Computed values

| crystal | symmetry | functional | result |
|---|---|---|---|
| hexagonal CrP | P63/mmc, No. 194 | DFT (LDA) | unit cell volume (4 atoms) 46.72 Å³; volume per atom 11.68 Å³ |
| monoclinic Y6CN2S3 | C2/m, No. 12 | DFT (r2SCAN) | conventional cell volume 434.6 Å³; number of atoms in the cell 24 |
| orthorhombic TiW5PtAl | Pmm2, No. 25 | EAM (force field) | unit cell volume 134.8 Å³; number of atoms in the cell 8 |
| SnV2O6 | C2/c | PET-OMat-S (machine-learned potential) | unit cell volume 426.3 Å³; number of formula units Z 4; volume per atom 11.84 Å³ |